When Al2SiTe (I-42d) is calculated with r²SCAN with independent particles and HSE06's gap, where absorption reaches 1 per μm (remark: 0.98 eV above the gap), the photon energy at α = 1 × 10⁴ cm⁻¹ is 2.50 eV.